| compound | symmetry | case | method | remark | result |
|---|---|---|---|---|---|
| monoclinic Be2Sn2As3P | #5 | - | DFT (r2SCAN) | - | mean Bader effective charge Q_B of Be 1.58 e; mean Bader effective charge Q_B of Sn 0.85 e; mean Bader effective charge Q_B of As -1.17 e; mean Bader effective charge Q_B of P -1.36 e |
| monoclinic Rb5Zr4F21 | #4 | - | hybrid DFT (HSE06) | - | calculated E_g (direct) 8.25 eV |
| tetragonal Ti4Nb4Zn | #139 | - | DFT (r2SCAN) | - | reflectance at 450 nm 53 %; reflectance at 550 nm 62 %; reflectance at 633 nm 63 %; reflectance at 650 nm 63 % |
| orthorhombic SrP | #71 | lattice parameters set to SrAs values | DFT (r2SCAN) | - | min. optical phonon freq. at Γ (imag. as negative) 104.8 cm-1 |
| tetragonal SnF4(001) covered by monoclinic Co2Al9(001) | - | - | r2SCAN+rVV10 | this method failed a lab check: work of separation | work of separation 2.37 J m⁻² |
| Y2ZnMnO6 | P21/c | - | r2SCAN+U and HSE06 | - | clamped-ion dielectric permittivity ε(∞) 4.95; lattice contribution to the static dielectric constant 14.3; n 2.23; n_max − n_min 0.052; electronic zero-frequency reflectivity R(0) 0.144; electronic polarisability 14.9 Å³ per formula unit |
| orthorhombic YCrB4 | #55 | - | DFT (r2SCAN) | - | modulus of rigidity 211 GPa; Young modulus 471 GPa |
| orthorhombic Sr2CoInO5 | #36 | - | r2SCAN+U | without LO-TO splitting | highest optical phonon frequency at Γ 706 cm-1 |
| triclinic Sr2CoPtO6 | #2 | - | r2SCAN+U | - | n(Co 3d) per atom summed over filled states 6.8; centroid of the occupied Co 3d PDOS (E_F = 0) -5.16 eV; n(Pt 5d) per atom summed over filled states 7.3; centroid of the occupied Pt 5d PDOS (E_F = 0) -4.72 eV; n(O 2p) per atom summed over filled states 5.1; centroid of the occupied O 2p PDOS (E_F = 0) -2.89 eV |
| cubic YHf3O | #221 | - | DFT (r2SCAN) | - | volume per atom 19.3 Å³ per atom |
| tetragonal Ba2IrO4 | #142 | - | DFT (r2SCAN) | - | magnetic ordering temperature in the mean-field approximation 312 K; Weiss temperature θ_W 312 K |
| tetragonal TiPd6Cu | #123 | - | DFT (r2SCAN) | - | interband imaginary permittivity ε″ at 3 eV 17; interband imaginary permittivity ε″ at 5 eV 5.2 |
| Ca2VO4 | I4/mmm | - | DFT (r2SCAN) | - | calculated energy gap 0.00 eV |
| tetragonal Pu2Rh2In | #127 | - | hybrid DFT (HSE06) | - | net spin moment 2.03 μ_B/atom |
| orthorhombic Ga2Se2S | #44 | 300 K | r2SCAN+rVV10 | - | v_median of heat carriers along the axis of largest κ 1.7 km/s; median τ of heat-carrying phonons along the κ_max direction 26 ps |
| tetragonal CuZn3Al12 | #123 | - | DFT (r2SCAN) | - | reflectance at 450 nm 86 %; reflectance at 550 nm 84 %; reflectance at 633 nm 79 %; reflectance at 650 nm 77 % |